[r2SCAN+rVV10 shifted to the HSE06 gap] FrAgUSe3 (Cmcm): calculated onset above band gap = 0.18 eV, onset of direct absorption at 10 per μm = 2.44 eV, direct absorption at 589 nm = 0.00 per μm, efficiency of an ideal solar cell 0.5 μm thick by direct absorption = 14.1 %
[r2SCAN shifted to the HSE06 gap] PtSc7Cl12 (R-3): calculated onset above band gap = 0.09 eV, onset of direct absorption at 10 per μm = 1.31 eV, efficiency of an ideal solar cell 0.5 μm thick by direct absorption = 25.3 %
[r2SCAN shifted to the HSE06 gap] LaAu5S4 (P-1): calculated onset above band gap = 0.15 eV, onset of direct absorption at 10 per μm = 2.24 eV, direct absorption at 589 nm = 4.8 per μm, efficiency of an ideal solar cell 0.5 μm thick by direct absorption = 24.2 %
[r2SCAN shifted to the HSE06 gap] Fe2VSe4 (Cm): calculated onset above band gap = 0.04 eV, onset of direct absorption at 10 per μm = 0.96 eV, direct absorption at 589 nm = 42 per μm, efficiency of an ideal solar cell 0.5 μm thick by direct absorption = 23.6 %
[r2SCAN+rVV10 shifted to the HSE06 gap] CsMgNpTe3 (Cmcm): calculated onset above band gap = 0.13 eV, onset of direct absorption at 10 per μm = 2.47 eV, efficiency of an ideal solar cell 0.5 μm thick by direct absorption = 22.7 %
[r2SCAN+U shifted to the HSE06 gap] CsCeCu2Cl8 (C2/m): calculated onset above band gap = 0.00 eV, onset of direct absorption at 10 per μm = 2.19 eV, direct absorption at 589 nm = 0.00 per μm, efficiency of an ideal solar cell 0.5 μm thick by direct absorption = 10.8 %
[r2SCAN shifted to the HSE06 gap] K2Ni3S4 (Fmmm): calculated onset above band gap = 0.38 eV, onset of direct absorption at 10 per μm = 2.84 eV, direct absorption at 589 nm = 0.00 per μm, efficiency of an ideal solar cell 0.5 μm thick by direct absorption = 10.0 %
[r2SCAN+rVV10 shifted to the HSE06 gap] Cd4MnTe5 (I-4): calculated onset above band gap = 0.03 eV, onset of direct absorption at 10 per μm = 2.83 eV, direct absorption at 589 nm = 3.2 per μm, efficiency of an ideal solar cell 0.5 μm thick by direct absorption = 23.1 %